DFT results

With DFT (r2SCAN), we obtain for Sc2Co12As7 [P-6] a resistivity–mean free path product along the worst axis of 48.4 ×10⁻¹⁶ Ω m² and a current spin polarization of 62 %. Calculations on F4FrNbNiO2 [C2, monoclinic] with r2SCAN+U yield a distance to the convex hull of 0.0 meV atom⁻¹, a ρ_calc of 5.48 g/cm³ and an energy of formation including the spin-orbit interaction of -2.874 eV/atom. With optB88-vdW, we obtain for Nb5Ta2 [I4/mmm, tetragonal] a D(E) averaged from about 0.2 eV below to about 0.2 eV above EF of 1.517 states/eV per atom. Calculations on TiMoCu2Ge4 [P4mm] with TPSS yield a D(E) averaged from about 0.2 eV below to about 0.2 eV above EF of 0.317 states/eV per atom.